Computed values

With r2SCAN+rVV10, we obtain for Cl6KOsTl (C2) an enthalpy of formation of -1.2 eV per atom.
With HSE06, we obtain for a neutral Pd interstitial in Li2PdTeO6 (R3) (40-atom cell) a maximum atomic displacement in the host lattice of 0.305 angstrom.
Calculations on Ba2LaO6Ta (R-3) (+2.4% uniaxial strain parallel to [1-100]) with HSE06+BSE (remark: doubtful) yield an exciton binding energy (lowest direct state) of 0.625 eV and a real part of the complex refractive index at 589 nm with excitonic effects of 2.189.
Calculations on Ag2AlAsS4 (P1) with r2SCAN shifted to the HSE06 gap yield a refractive index extrapolated to infinite wavelength of 2.55, an electronic part of the relative permittivity (ε_el) of 6.51, an index of refraction n for 589 nm light of 2.79, a Δn(λ → ∞) of 0.139, a birefringence (λ = 589 nm) of 0.197 and an E_onset (direct absorption, α = 1/μm) of 2.78 eV.